Formula, Space group, Functional, Result
Ta3CoB4, Amm2, DFT-r2SCAN, conventional cell volume 329.6 Å³; number of formula units Z 4; volume per atom 10.30 Å³
Cu2Au4O3, P4_2/nnm, DFT-r2SCAN, conventional cell volume (18 atoms) 285.7 Å³
In2GaAlN4, P3m1, DFT-PBEsol, conventional cell volume 105.3 Å³; number of formula units Z 1
Ca2Co4Al9Si5, P-3m1, DFT-r2SCAN, conventional cell volume 336.2 Å³; number of atoms in the cell 20